Computed values

crystal, symmetry, case, method, result
Ru2Mn, #63, -, r2SCAN, field gradient Vzz (Mn) -0.51 ×10²¹ V/m²; field gradient's asymmetry (Mn) 0.85; quadrupole coupling size (Mn) 4.07 MHz; highest NQR line (Mn) 1.10 MHz
BiAlP2O8, #12, -, r2SCAN shifted to the HSE06 gap, onset of direct absorption at 1 per μm 5.55 eV; computed onset above band gap 0.38 eV; onset of direct absorption at 10 per μm 5.71 eV; direct absorption at 589 nm 0.00 per μm; efficiency of an ideal solar cell 0.5 μm thick by direct absorption 0.0 %
Gd3MgAlS7, P63, at 300 K, r2SCAN, frequency below which heat is carried (50%) 36 cm-1; frequency below which heat is carried (90%) 117 cm-1
PdNiAs, #189, -, r2SCAN, permittivity at 633 nm (ε2) 19
CrAlCoBSe6, #2, -, r2SCAN+rVV10, energy of formation -0.6 eV/atom
Sn3Tl3Sr2BaH3, #146, -, PBEsol, elastic constant C44 24.42 GPa; Poisson's ratio (Hill average) 0.235; longitudinal speed of sound in a polycrystal 3.071 km/s; transverse speed of sound in a polycrystal 1.809 km/s; elastic Debye temperature 204.0 K
Ti2AlGe3, Amm2, (001) surface, RPBE, adsorption energy of whole N2 in RPBE -0.18 eV
C2N2S, Pbca, -, rVV10, mean electron mass 1.69 m_e
LiTlSiF6, P312, -, r2SCAN, field gradient Vzz (Li) 0.038 ×10²¹ V/m²; field gradient's asymmetry (Li) 0.00; quadrupole coupling size (Li) 0.037 MHz; highest NQR line (Li) 0.019 MHz; field gradient Vzz (Tl) -9.94 ×10²¹ V/m²; field gradient's asymmetry (Tl) 0.00
BaCuBr5, C2/c, -, r2SCAN+rVV10, energy above hull 68 meV/atom; cohesive energy 3.17 eV/atom; density 4.98 g/cm³
PdCaBa3O6, #167, holes, r2SCAN + spin-orbit coupling, highest power factor over relaxation time (300 K) 5.6 ×10¹⁰ W/(m K² s); highest power factor over relaxation time (600 K) 8.9 ×10¹⁰ W/(m K² s); highest power factor over relaxation time (900 K) 11 ×10¹⁰ W/(m K² s)
Ba3P2Se8, #14, "As(Se) defect, site 4e at 0.12 0.55 0.15", r2SCAN+rVV10 with HSE06 band edges, unpaired electrons (charge +2) 1; unpaired electrons (charge +1) 0.00; unpaired electrons (charge 0) 1; unpaired electrons (charge -1) 0.00